First-principles data

crystal  symmetry  functional  remark  result
Ca$_4$SnO$_5$  P2$_1$/m, no. 11  r²SCAN  -  volume of the unit cell 1210 Å³; number of formula units Z 8
Y$_2$ZnFe$_3$  R$\bar{3}$m, no. 166  MS1  doubtful  volume of the unit cell (hexagonal axes) 301.5 Å³; number of atoms in the cell 18; volume per atom 16.75 Å³
Sc$_3$PtGa$_2$Al$_3$  P$\bar{6}$2m, no. 189  N12  -  cell volume V 154.9 Å³; number of atoms in the cell 9
ZrSnPtS$_6$  P3m1, no. 156  HSE06+D3  -  cell volume V 194.7 Å³; number of formula units Z 1
RbZr$_2$Se$_6$  Immm, no. 71  r²SCAN+rVV10  -  unit cell volume (Z = 2) 460.8 Å³
hexagonal InGaO$_3$  P6$_3$/mmc, no. 194  PET-OMAD-S (machine-learned potential)  -  conventional cell volume (10 atoms) 115.8 Å³
SrSn$_5$Te$_6$  C2/m, no. 12  HSE06  -  unit cell volume (Z = 2) 797.8 Å³
AuIrSe$_2$  R$\bar{3}$m, no. 166  PBEsol  -  volume of the unit cell (hexagonal axes) 262.2 Å³; number of atoms in the cell 12